Within hybrid DFT (HSE06), chalcostibite copper antimony disulfide is found to have a unit cell volume (16 atoms) of 335.4 Å³. Within DFT (r2SCAN), ordered GaP$_{0.8}$As$_{0.2}$ (space group R3m) is found to have a unit cell volume (hexagonal axes, 30 atoms) of 621.9 Å³ and a volume per atom of 20.73 Å³. Gd$_6$CoBi$_2$ (space group P-62m) was studied in DFT (r2SCAN), where its unit cell volume (9 atoms) equals 257.2 Å³ and its volume per atom equals 28.58 Å³. NaLi4VO4 (space group Pmmn) was studied in PBE+U, where its unit cell volume equals 228.2 Å³ and its number of formula units Z equals 2. Ru3Ge3As4 (space group Im-3m) was studied in DFT (r2SCAN), where its unit cell volume equals 657.6 Å³, its number of atoms in the cell equals 40 and its volume per atom equals 16.44 Å³. Within PET-OMat-S (machine-learned potential), Mn$_2$PdAu$_3$ (space group Cmmm) (remark: doubtful: it relaxed to a cell whose proportions differ from the given one's by over 8%) is found to have a unit cell volume (12 atoms) of 197.8 Å³. alpha-Sn (space group Fd-3m) was studied in MACE-MPA-0 (machine-learned potential), where its unit cell volume (8 atoms) equals 286.4 Å³. Within r2SCAN+rVV10, CuNiNb$_2$Se$_6$ (space group R3m) is found to have a unit cell volume (hexagonal axes) of 587.7 Å³ and a number of formula units Z of 3. BaCr$_4$S$_7$ (space group P2$_1$/c) was studied in DFT (r2SCAN), where its unit cell volume (48 atoms) equals 923.5 Å³. CsRbK$_4$O$_2$Cl$_2$ (space group P4/m) was studied in DFT (PBEsol), where its unit cell volume equals 283.9 Å³, its number of formula units Z equals 1 and its volume per atom equals 28.39 Å³. ZnGePSb (space group Cc) was studied in hybrid DFT (HSE06), where its unit cell volume (Z = 4) equals 383.2 Å³. cubic perovskite cesium germanium tribromide was studied in DFT (PBE), where its unit cell volume equals 177.5 Å³ and its number of formula units Z equals 1. P$_4$O$_3$S$_6$ (space group P2$_1$/m) was studied in r2SCAN+D4, where its unit cell volume (26 atoms) equals 553.3 Å³ and its volume per atom equals 21.28 Å³. Ru7Rh (space group P-6m2) was studied in DFT (r2SCAN), where its unit cell volume equals 108.1 Å³, its number of atoms in the cell equals 8 and its volume per atom equals 13.51 Å³. Within DFT (LDA), NbRh$_2$Al (space group P4/mmm) is found to have a unit cell volume of 55.83 Å³ and a number of atoms in the cell of 4. AgCuIn$_2$Te$_4$ (space group I-42m) was studied in PET-MAD-S 1.6 (machine-learned potential), where its unit cell volume (16 atoms) equals 513.4 Å³.